Computed values

## Ga8SbAs7 (space group F-43m)
r2SCAN with spin–orbit coupling results
valence split off energy: 0.41 eV
valence spin splitting: 0.00 meV
conduction spin splitting: 0.00 meV

## Cd4Al6O12S (space group I-43m)
r2SCAN with spin–orbit coupling results
valence split off energy: 0.007 eV
valence spin splitting: 0.00 meV
conduction spin splitting: 0.00 meV

## tetragonal HfTi₂Pt₄Sb₄ (space group I4̄2m)
r2SCAN with spin–orbit coupling results
valence split off energy: 0.48 eV
valence spin splitting: 12 meV
valence spin splitting coefficient α: 0.22 eV Å
conduction spin splitting: 0.00 meV
conduction spin splitting coefficient α: 0.05 eV Å

## cubic CsLi₃Ca₄Br₁₂ (space group Im3̄)
r2SCAN with spin–orbit coupling results
valence split off energy: 0.079 eV
valence spin splitting: 0.00 meV
valence spin splitting coefficient α: 0.00 eV Å
conduction spin splitting: 0.00 meV
conduction spin splitting coefficient α: 0.00 eV Å